DFT results

With r2SCAN, we obtain for a film of Ti3Ga on a-Al2O3 (remark: a learned potential made the glass; this method failed a lab check: effective work function on HfO₂) an effective gate work function φ_m,eff of 3.740 eV.

With r2SCAN, we obtain for a film of crystalline Cu3Pd on a-Al2O3, interfacial oxygen 4.5 nm⁻² (remark: a learned potential made the glass; this method failed its lab check) an effective gate work function φ_m,eff of 6.125 eV.

With r2SCAN, we obtain for a film of Tc3Ta on a-SiO2 (remark: a learned potential made the glass) an effective gate work function φ_m,eff of 4.12 eV and a work function of the separated electrode of 4.19 eV.

With r2SCAN, we obtain for NiTl on amorphous ZrO2 (remark: a learned potential made the glass; this method failed a lab check: effective work function on HfO₂) an effective gate work function φ_m,eff of 3.934 eV.

Calculations on Al3Ru on amorphous HfSiO4 with r2SCAN (remark: a learned potential made the glass; this method failed a lab check: effective work function on HfO₂) yield an effective gate work function φ_m,eff of 3.956 eV.

Calculations on a film of largely disordered BaTa on a-HfSiO4 with r2SCAN (remark: a learned potential made the glass; this method failed its lab check) yield an effective gate work function φ_m,eff of 3.438 eV.

With r2SCAN, we obtain for a film of HfPt on a-HfO2 (remark: a learned potential made the glass; this method failed a lab check: effective work function on HfO₂) an effective gate work function φ_m,eff of 3.587 eV.

Calculations on a film of CuSi3 on a-ZrO2 with r2SCAN (remark: a learned potential made the glass; this method failed a lab check: effective work function on HfO₂) yield an effective gate work function φ_m,eff of 3.835 eV.

With r2SCAN, we obtain for crystalline Ti3WN4 on amorphous ZrO2 (remark: a learned potential made the glass; this method failed its lab check) an effective gate work function φ_m,eff of 3.511 eV.

With r2SCAN, we obtain for a film of HfLu on a-ZrO2 (remark: a learned potential made the glass; this method failed a lab check: effective work function on HfO₂) an effective gate work function φ_m,eff of 3.608 eV.